Computed values

DFT-r2SCAN predicts that GeRuO$_3$ (C2/c, no. 15) has a cell volume (Z = 8) of 452.8 Å³ and a volume per atom of 11.32 Å³. DFT-PBE gives ordered In$_{0.25}$Al$_{0.75}$As (P$\bar{4}$3m, no. 215) a unit-cell volume (8 atoms) of 199.2 Å³. r²SCAN+SOC predicts that AlGaSbBi (I212121) has a unit-cell volume of 490.6 Å³, a number of atoms in the cell of 16 and a volume per atom of 30.66 Å³. DFT-r2SCAN predicts that Co$_2$PdPt$_2$ (Cmmm, no. 65) has a unit cell volume (Z = 4) of 273.4 Å³ and a volume per atom of 13.67 Å³. PET-OMat-S (machine-learned potential) predicts that In$_2$GaP$_3$ (Cmc2$_1$, no. 36) has a unit cell volume (Z = 4) of 585.9 Å³. PET-OMAD-S (machine-learned potential) predicts that ordered Si$_{0.5}$Ge$_{0.5}$ (R3m, no. 160) has a unit-cell volume (hexagonal axes, 42 atoms) of 890.4 Å³ and a volume per atom of 21.20 Å³. r²SCAN+rVV10 gives Nb$_4$CuAgAl$_6$ (C2/m, no. 12) a cell volume V of 381.3 Å³, a number of formula units Z of 2 and a volume per atom of 15.89 Å³. DFT-r2SCAN predicts that TaNbNi (P4/nmm, no. 129) has a unit cell volume of 92.86 Å³ and a number of atoms in the cell of 6. r²SCAN+U predicts that Ba$_2$Fe$_3$F$_{10}$ (P2$_1$/c, no. 14) has a unit cell volume of 853.2 Å³ and a number of atoms in the cell of 60. PET-OMat-S (machine-learned potential) predicts that c-BP has a conventional cell volume of 93.93 Å³ and a number of formula units Z of 4. DFT-r2SCAN predicts that lanarkite-type Pb$_2$O(SeO$_4$) has a unit-cell volume (Z = 4) of 532.5 Å³. DFT-r2SCAN gives Cs2KRhF6 (Fm-3m) a cell volume V (40 atoms) of 744.0 Å³ and a volume per atom of 18.60 Å³.